LaCr(AsO4)2 [P-3m1] | r²SCAN+U | closest As–O contact distance: 1.67 Å | closest Cr–O contact distance: 1.96 Å | closest La–O contact distance: 2.56 Å
CuPI₅ [P2₁] | HSE06+D3 | magnetization M: 0.0 μB/atom
nickel oxide NiO [Fm-3m] | r²SCAN+U | incompressibility: 213 GPa [experimental value: bulk modulus 199 GPa (halite, static compression)]
Ni₅Ga intermetallic [Cmmm] | DFT (r2SCAN) | Ni-3d N(EF) per eV per Ni atom: 0.78 | Ga-4s N(EF) per eV per Ga atom: 0.067 | Ga-4p N(EF) per eV per Ga atom: 0.16
BaAgZn3 [Fmm2] | DFT (r2SCAN) | spectral reflectance R(λ) at 450 nm: 69 % | spectral reflectance R(λ) at 550 nm: 70 % | spectral reflectance R(λ) at 633 nm: 70 % | spectral reflectance R(λ) at 650 nm: 71 %
C4H8ClLiO2 [P212121] | r²SCAN+rVV10 | me* along c: 1.3 m_e | electron effective mass along [100]: 1.4 m_e | electron effective mass along the b axis: 4.1 m_e
AgTeF₆ [P-31c] | DFT (r2SCAN) | number of electrons in occupied 2p states per F atom: 5.5 | DOS-weighted average of E − EF over occupied F 2p states: -5.09 eV
La₄GeAs₂Te [P2/m] | r²SCAN+rVV10 | incompressibility: 65 GPa
Ni₆Ge₂Sb [P-62m] | DFT (r2SCAN) | magnitude of CQ(Sb): 224 MHz | Sb NQR frequency ν_NQR (highest line): 67.3 MHz
gold tin phosphide Au₃SnP₇ [P2₁/m], (010)-oriented surface, a half-occupied layer of AuSnP termination above Au, from the bulk band edges | DFT (r2SCAN) | surface ionization potential: 4.6 eV
barium chromium niobium oxide Ba₂CrNbO₆ [P6₃/mmc] | r²SCAN+U | 11 component of the elastic stiffness tensor in Voigt notation: 272 GPa | 12 component of the elastic stiffness tensor in Voigt notation: 84.8 GPa | 13 component of the elastic stiffness tensor in Voigt notation: 85.6 GPa | 33 component of the elastic stiffness tensor in Voigt notation: 287 GPa | 44 component of the elastic stiffness tensor in Voigt notation: 86.1 GPa
Au₉ZnIn₂ intermetallic [P-1] | DFT (r2SCAN) | number of electrons in occupied 5p states per In atom: 2.4 | DOS-weighted average of E − EF over occupied In 5p states: -3.96 eV